| formula | space group | method | result |
|---|---|---|---|
| LiSr₂Al(CN₂)₄ | No. 15 | r2SCAN shifted to the HSE06 gap | principal refractive index at 589 nm (29° from a) 1.60; n(589 nm) at 59° from c 1.62; n (E ∥ b, λ = 589 nm) 2.20 |
| Ba₃OS₂ | No. 164 | r2SCAN and r2SCAN+rVV10 | high-frequency dielectric constant ε∞ 4.42; ionic dielectric constant ε_ion 20.7; refraction index 2.10; n_max − n_min 0.016; reflectance in the transparent region below the gap 0.126; αel 21.5 Å³ per formula unit |